Task: estimate the DFT (PBE) result for Sb2O3 (space group Ama2).
Answer: unit-cell volume 448.4 Å³ and number of atoms in the cell 20

Task: estimate the PET-MAD-S 1.6 (machine-learned potential) result for ZnC4H4Se2S2 (space group C2).
Answer: unit-cell volume 465.4 Å³ and number of formula units Z 2

Q: What does DFT (r2SCAN) give for CsB3S5 (space group P212121)?
A: The unit-cell volume (Z = 4) is 866.2 Å³.

Task: estimate the DFT-LDA result for ordered Ga0.8Al0.2P0.4As0.6 (space group R3m).
Answer: unit-cell volume (hexagonal axes, 30 atoms) 635.0 Å³

Task: estimate the DFT (PBEsol) result for Tl2ZnSiTe4 (space group I-42m).
Answer: unit-cell volume 465.4 Å³ and number of atoms in the cell 16

Q: What does MS-B86bl give for RbNdO2 (space group R-3m)?
A: The unit-cell volume (hexagonal axes) is 230.0 Å³, the number of formula units Z is 3 and the volume per atom is 19.17 Å³.

Task: estimate the DFT (PBEsol) result for CaPbTi2O6 (space group Amm2).
Answer: unit-cell volume (Z = 2) 247.8 Å³

Q: What does DFT (r2SCAN) give for vacancy-ordered double perovskite K2PdBr6?
A: The unit-cell volume (36 atoms) is 1103 Å³ and the volume per atom is 30.64 Å³.

Task: estimate the r2SCAN+rVV10 result for double perovskite Sr2CaWO6 (space group P2_1/c).
Answer: unit-cell volume (Z = 2) 274.4 Å³

Q: What does DFT (r2SCAN) give for ScGaAl (space group P4/nmm)?
A: The unit-cell volume (6 atoms) is 109.4 Å³ and the volume per atom is 18.23 Å³.

Q: What does PET-OMat-S (machine-learned potential) give for In2Al5As4P3 (space group R3m)?
A: The unit-cell volume (hexagonal axes, Z = 3) is 1004 Å³.

Q: What does optB88-vdW give for WZnAl2 (space group I-4m2)?
A: The unit-cell volume is 119.3 Å³, the number of formula units Z is 2 and the volume per atom is 14.91 Å³.

Task: estimate the DFT (r2SCAN) result for HfZrTi2P2 (space group I4mm).
Answer: unit-cell volume 195.0 Å³ and number of formula units Z 2

Task: estimate the DFT (PBEsol) result for YHfCu (space group P4/nmm).
Answer: unit-cell volume (6 atoms) 128.8 Å³

Task: estimate the SevenNet-l3i5 (machine-learned potential) result for ordered Mg0.2Cd0.6Zn0.2Te (space group Cm).
Answer: unit-cell volume 691.8 Å³, number of atoms in the cell 20 and volume per atom 34.59 Å³

Q: What does DFT (r2SCAN) give for LaIr12B6 (space group R-3m)?
A: The unit-cell volume (hexagonal axes) is 741.6 Å³, the number of atoms in the cell is 57 and the volume per atom is 13.01 Å³.

Task: estimate the hybrid DFT (HSE06) result for NaAg3Ta12O32 (space group P222).
Answer: unit-cell volume 529.9 Å³ and number of formula units Z 1

Task: estimate the hybrid DFT (HSE06) result for Cs3K(SO4)Te (space group R3m).
Answer: unit-cell volume (hexagonal axes) 1021 Å³ and number of formula units Z 3

Q: What does DFT (PBEsol) give for Cs4Mg2SnSi (space group Amm2)?
A: The unit-cell volume is 686.0 Å³ and the number of atoms in the cell is 16.

Q: What does hybrid DFT (HSE06) give for RuAgF6 (space group P-31c)?
A: The unit-cell volume is 280.4 Å³ and the number of formula units Z is 2.

Q: What does DFT (PBEsol) give for La6FeRuBi2 (space group R3m)?
A: The unit-cell volume (hexagonal axes, 30 atoms) is 885.9 Å³.

Q: What does EAM (force field) give for Fe3Co2 (space group Fmmm)?
A: The unit-cell volume (20 atoms) is 228.5 Å³.

Task: estimate the DFT (r2SCAN) result for CsRbK4Br6 (space group C2/m).
Answer: unit-cell volume 934.8 Å³ and number of atoms in the cell 24

Task: estimate the r2SCAN+rVV10 result for half-Heusler MgAuSn.
Answer: unit-cell volume 263.8 Å³ and number of atoms in the cell 12